Calculated properties

At the r2SCAN level, S2SnTa (P63/mmc) shows a ρλ along the worst axis of 65.4 ×10⁻¹⁶ Ω m².
At the r2SCAN level, Ag3Mg2 (I4/mmm) shows a ρλ along the worst axis of 10.8 ×10⁻¹⁶ Ω m².
At the r2SCAN level, C3SnTi4 (P63/mmc) shows a ρλ along the worst axis of 21.3 ×10⁻¹⁶ Ω m².
At the r2SCAN level, Sc5Ru (C2/m) shows a ρλ along the worst axis of 36.1 ×10⁻¹⁶ Ω m².
According to r2SCAN, VCrGeC (P-3m1) has a ρλ along the worst axis of 54.0 ×10⁻¹⁶ Ω m².
According to r2SCAN, ZrNb7 (R-3m) has a ρλ along the worst axis of 5.25 ×10⁻¹⁶ Ω m².
According to r2SCAN, GeN2Sc4Si (P-6m2) has a ρλ along the worst axis of 95.6 ×10⁻¹⁶ Ω m².
At the r2SCAN level, BaGdO3 (Imma) shows a ρλ along the worst axis of 28.2 ×10⁻¹⁶ Ω m² and a spin polarization of the current of 100 %.
According to r2SCAN, CaSc2MgAu4 (R-3m) has a ρλ along the worst axis of 14.7 ×10⁻¹⁶ Ω m².
At the r2SCAN level, Al2BaGa2 (I4/mmm) shows a ρλ along the worst axis of 30.3 ×10⁻¹⁶ Ω m².
At the r2SCAN level, SrIr2Zn (R-3m) shows a ρλ along the worst axis of 245 ×10⁻¹⁶ Ω m² and a spin polarization of the current of 18 %.
According to r2SCAN, CeCo4EuSi4 (P4/mmm) has a ρλ along the worst axis of 22.9 ×10⁻¹⁶ Ω m² and a spin polarization of the current of -82 %.